1. C15 CaIr2 [Fd-3m]: r²SCAN volume 18 Å³ per atom
2. HgBeCl4 [P4_2/m, no. 84]: r²SCAN+rVV10 volume 26 Å³ per atom